Simulation summary

According to the study of a defect (r2SCAN+rVV10, against HSE06's band edges), H$_{i}$ in CaTe$_4$Y$_2$ (P2/m, no. 10) has a defect formation energy at mid-gap under the most favorable growth conditions of 1.51 eV. According to GGA-PBEsol, RbAgC2 (P42/mmc) has a stiffness matrix element C33 of 12.56 GPa, a stiffness matrix element C44 of 2.16 GPa and a ν$_H$ of 0.298. According to r2SCAN+SOC, CoIr$_4$Ru$_4$ (I4/mmm, no. 139) has a Co orbital magnetic moment (spin quantization axis along c) of 0.109 Bohr magnetons, a Ru orbital magnetic moment (spin quantization axis along c) of 0.004 Bohr magnetons and an orbital contribution to the Ru magnetic moment with spins oriented along the a axis of 0.000 Bohr magnetons. According to HSE06+D3, LaOSe (Cmce, no. 64) has a V/N of 20.0 Å³/atom. According to r²SCAN, PbRb$_2$S$_4$Zn (I$\bar{4}$2m, no. 121) has a calculated minimum direct band gap of 1.69 eV. According to r2SCAN+U, a random alloy of Sr2V0.625Ti0.375O4 (I4/mmm) has a mean nearest-neighbor V–O bond distance of 1.94 Å and a mean nearest-neighbor Ti–O bond distance of 1.96 Å. At the r²SCAN level, CeHfFe2H6 (R-3m) shows a shortest Fe–H distance of 1.61 Å, a shortest Hf–H distance of 2.07 Å and a shortest Ce–H distance of 2.49 Å. At the r2SCAN+rVV10 level, Cl$_4$Rb$_2$Sr (Pbam, no. 55) shows an average electron effective mass of 0.50 mₑ. At the DD-r2SCANH with spin-orbit coupling level, CuAl3P2Se2 (P-4m2) shows a minimum direct energy gap less the fundamental gap with the dielectric-dependent hybrid DD-r²SCANH of 0.00 eV. According to r2SCAN+rVV10, Ba2MnAlS5 (Cmc21) has a magnon bandwidth W of 24 meV and a minimum spin-wave velocity of 0.70 km s⁻¹. At the r2SCAN+U and HSE06 level, BF$_5$V (C2/c, no. 15) (remark: has imaginary modes) shows a static dielectric constant ε$_0$ of 3.3. According to HSE06+SOC, conduction-band electrons in GeSb$_2$Te$_4$ (GST124) (Pbam, no. 55) has a thermopower at 300 K for a doping level of 1e+18 cm⁻³ of -431 μV K⁻¹, a thermopower at 300 K for a doping level of 1e+19 cm⁻³ of -241 μV K⁻¹, a thermopower at 300 K for a doping level of 1e+20 cm⁻³ of -92 μV K⁻¹ and a thermopower at 300 K for a doping level of 1e+21 cm⁻³ of -40 μV K⁻¹. According to r2SCAN+U, La2CoAlO6 (R-3) has an E$_{hull}$ of 0.0 meV atom⁻¹ and a mass density of 6.99 g/cm³. According to r2SCAN+rVV10, La12Ni6Pb (Im-3) has an E$_f$ of -0.30 eV per atom. At the DFT-LDA level, BaFeO$_6$Pt (P$\bar{3}$1c, no. 163) (non-spin-polarized) (remark: doubtful: it includes the strain energy of another functional's geometry) shows a relative energy vs. the run started from ferromagnetic order of 309.8 meV per Fe atom. At the r²SCAN level, CoNb$_2$ (I4/mcm, no. 140) shows a density of states within about 0.4 eV of the Fermi energy of 0.946 states/eV per atom.